Simulation summary

## HP-potassium triborate (KB3O5)
r2SCAN results
Cv (T = 50 K): 18.0 J/(mol K)
Cv (T = 100 K): 44.1 J/(mol K)
Cv (T = 200 K): 85.5 J/(mol K)
Cv (T = 298 K): 119.7 J/(mol K)
Cv (T = 600 K): 179.1 J/(mol K)
Cv (T = 1000 K): 205.2 J/(mol K)
lab value: K2B6O10 (phase not stated): heat capacity = 261.92 J/(mol K) (single crystal, 298.15 K, from enthalpy measurements)

## Mg6Pd2Pt in P-3m1
r2SCAN results
distance to the convex hull: 74 meV/atom
E_coh: 3.22 eV/atom
density of states at the Fermi level: 0.34 per eV per atom
γ_bare: 7.11 mJ/(mol K²)
theoretical density: 5.84 g/cc
energy of formation including the spin-orbit interaction: -0.525 eV/atom

## Mn2Fe3Al4 in P-3m1, pressure: 12 GPa
PBEsol+DMFT results
Sommerfeld coefficient: 71.487 mJ/(mol K²)

## CrTiF8 in P-1
PET-OMat, harmonic, at constant volume, on a structure that the potential relaxed and DFT didn't results
harmonic heat capacity at 298 K by a learned potential: 201 J/(mol K)

## UNiZn in P-62m
r2SCAN results
distance to the convex hull: 46 meV/atom
E_coh: 4.06 eV/atom
density of states at the Fermi level: 0.63 per eV per atom
γ_bare: 4.44 mJ/(mol K²)
theoretical density: 11.86 g/cc
energy of formation including the spin-orbit interaction: -0.230 eV/atom

## Au3In2Ga in Cmcm
r2SCAN results
distance to the convex hull: 9 meV/atom
E_coh: 3.23 eV/atom
density of states at the Fermi level: 0.33 per eV per atom
γ_bare: 4.68 mJ/(mol K²)
theoretical density: 11.83 g/cc
energy of formation including the spin-orbit interaction: -0.264 eV/atom

## La3Ni2Ge2 in Pbcm
PET-OMat, by thermodynamic integration results
melting point predicted by a universal machine-learning interatomic potential: 979 K
uMLIP-predicted latent heat of melting: 66.5 kJ/mol
relative volume change upon melting from a universal machine-learning interatomic potential: 6.1 %

## KFeMo2O8 in C2/c
r2SCAN+U results
Cv (T = 50 K): 55 J/(mol K)
Cv (T = 100 K): 120 J/(mol K)
Cv (T = 200 K): 191 J/(mol K)
Cv (T = 298 K): 227 J/(mol K)
Cv (T = 600 K): 272 J/(mol K)
Cv (T = 1000 K): 289 J/(mol K)

## ZrPO4 in Cm
r2SCAN results
vibrational entropy at 50 K: 5.4 J/(mol K)
vibrational entropy at 100 K: 23.4 J/(mol K)
vibrational entropy at 200 K: 64.8 J/(mol K)
vibrational entropy at 298 K: 101.4 J/(mol K)
vibrational entropy at 600 K: 184.2 J/(mol K)
vibrational entropy at 1000 K: 254.4 J/(mol K)

## Ni3Te2 in P21/m
r2SCAN results
Cv (T = 50 K): 43.0 J/(mol K)
Cv (T = 100 K): 87.5 J/(mol K)
Cv (T = 200 K): 113.0 J/(mol K)
Cv (T = 298 K): 119.0 J/(mol K)
Cv (T = 600 K): 123.5 J/(mol K)
Cv (T = 1000 K): 124.0 J/(mol K)

## AgFeSnSe4 in Imma
PBEsol+DMFT results
Sommerfeld coefficient: 31.668 mJ/(mol K²)

## EuRhH5 in P212121
r2SCAN results
distance to the convex hull: 0.0 meV/atom
E_coh: 3.27 eV/atom
density of states at the Fermi level: 0.12 per eV per atom
γ_bare: 1.96 mJ/(mol K²)
theoretical density: 6.29 g/cc

## TeO3 (tellurium trioxide) in R-3c, pressure: 2 GPa
PBEsol results
softest optical mode frequency at q = 0 (negative if unstable): 198.9 cm^-1
linear CTE α_avg (300 K): 7.784 ppm/K
basal-plane linear expansion coefficient α⊥ at 300 K: 8.835 ppm/K
αc at 300 K: 5.681 ppm/K
Grüneisen coefficient at a temperature of 300 K: 0.902
Cp(300 K): 72.80 J/(mol K)

## Nb4FeBi2 in I4/mcm
r2SCAN results
distance to the convex hull: 29 meV/atom
E_coh: 5.02 eV/atom
density of states at the Fermi level: 0.42 per eV per atom
γ_bare: 6.86 mJ/(mol K²)
theoretical density: 9.93 g/cc
energy of formation including the spin-orbit interaction: -0.002 eV/atom

## Mo4O11 in Pnma
r2SCAN results
distance to the convex hull: 0.0 meV/atom
E_coh: 5.69 eV/atom
density of states at the Fermi level: 0.11 per eV per atom
γ_bare: 4.1 mJ/(mol K²)
theoretical density: 4.07 g/cc
lab value: Mo4O11 (η, P21/c): Sommerfeld coefficient = 3 mJ/(mol K²) (low-temperature specific heat)

## RuPt in P4/nmm
PBEsol+DMFT results
Sommerfeld coefficient: 4.724 mJ/(mol K²)

## Ba2NiZn in R3m
PBEsol+DMFT results
Sommerfeld coefficient: 5.112 mJ/(mol K²)

## Mg70Cu28.5Au1.5 glass
r2SCAN results
remark: a learned potential made the glass
S_vib(300 K): 3.93 k_B per atom
zero-point energy per atom: 33.4 meV/atom

## Sr3Cu2Ga4 in C2/m
r2SCAN results
distance to the convex hull: 51 meV/atom
E_coh: 3.11 eV/atom
density of states at the Fermi level: 0.43 per eV per atom
γ_bare: 9.18 mJ/(mol K²)
theoretical density: 5.04 g/cc

## HfTa2B4 in Immm
a learned potential, quasi-harmonic to first order, at constant pressure, without any electrons' part, on a structure that the potential relaxed and DFT didn't results
constant-pressure heat capacity at 300 K from a machine-learning potential: 124.6 J/(mol K)

## Sr7Ca3 in C2/m
r2SCAN results
distance to the convex hull: 10 meV/atom
E_coh: 1.88 eV/atom
density of states at the Fermi level: 0.41 per eV per atom
γ_bare: 9.6 mJ/(mol K²)
theoretical density: 2.35 g/cc

## Y5Ru2Ga in I4/mcm
r2SCAN results
distance to the convex hull: 29 meV/atom
E_coh: 4.92 eV/atom
density of states at the Fermi level: 0.69 per eV per atom
γ_bare: 13.04 mJ/(mol K²)
theoretical density: 6.09 g/cc

## Y6MnSb2 in P-62m
r2SCAN+rVV10 results
distance to the convex hull: 0.0 meV/atom
E_coh: 4.61 eV/atom
density of states at the Fermi level: 0.31 per eV per atom
γ_bare: 6.66 mJ/(mol K²)
theoretical density: 5.50 g/cc
energy of formation including the spin-orbit interaction: -0.710 eV/atom

## Ca2DyTaO6 in Pc
a learned potential, harmonic, on a structure that the potential relaxed and DFT didn't results
MLIP ratio of the top to the bottom of the first phonon gap (1 if gapless): 1.11
zero-point energy from a machine-learned potential: 61.4 meV/atom
S_vib (298 K, MLIP): 214 J/(mol K)

## MgVCo2 in P4/mmm, (1 1 0) facet, slab thickness = 8.1 Å
PBEsol+DMFT results
Sommerfeld coefficient: 10.192 mJ/(mol K²)

## PbFCl-type barium fluorobromide (BaBrF)
r2SCAN+rVV10 results
vibrational entropy at 50 K: 16.5 J/(mol K)
vibrational entropy at 100 K: 45.6 J/(mol K)
vibrational entropy at 200 K: 88.2 J/(mol K)
vibrational entropy at 298 K: 115.8 J/(mol K)
vibrational entropy at 600 K: 166.8 J/(mol K)
vibrational entropy at 1000 K: 204.9 J/(mol K)

## Mn2Pt5Cu in I4/mmm
r2SCAN results
distance to the convex hull: 0.0 meV/atom
E_coh: 5.35 eV/atom
density of states at the Fermi level: 0.46 per eV per atom
γ_bare: 8.72 mJ/(mol K²)
theoretical density: 16.38 g/cc
energy of formation including the spin-orbit interaction: -0.484 eV/atom

## KP4N7 in Pnma
r2SCAN results
Cv (T = 50 K): 20 J/(mol K)
Cv (T = 100 K): 56 J/(mol K)
Cv (T = 200 K): 121 J/(mol K)
Cv (T = 298 K): 169 J/(mol K)
Cv (T = 600 K): 246 J/(mol K)
Cv (T = 1000 K): 277 J/(mol K)

## Ba2Sr6IrPd in Fm-3m
r2SCAN results
distance to the convex hull: 58 meV/atom
E_coh: 2.80 eV/atom
density of states at the Fermi level: 0.66 per eV per atom
γ_bare: 15.4 mJ/(mol K²)
theoretical density: 4.02 g/cc
energy of formation including the spin-orbit interaction: -0.183 eV/atom

## CuNiF4 in P2_1/c
r2SCAN+U results
Cv (T = 50 K): 19.8 J/(mol K)
Cv (T = 100 K): 58.8 J/(mol K)
Cv (T = 200 K): 106.8 J/(mol K)
Cv (T = 298 K): 126.6 J/(mol K)
Cv (T = 600 K): 142.8 J/(mol K)
Cv (T = 1000 K): 147.0 J/(mol K)

## BaRh2Zn2 in I4/mmm
r2SCAN results
distance to the convex hull: 99 meV/atom
E_coh: 3.49 eV/atom
density of states at the Fermi level: 0.35 per eV per atom
γ_bare: 4.10 mJ/(mol K²)
theoretical density: 7.74 g/cc

## V3Co4Ga in P4/mmm
r2SCAN results
distance to the convex hull: 26 meV/atom
E_coh: 4.68 eV/atom
density of states at the Fermi level: 0.46 per eV per atom
γ_bare: 8.72 mJ/(mol K²)
theoretical density: 8.00 g/cc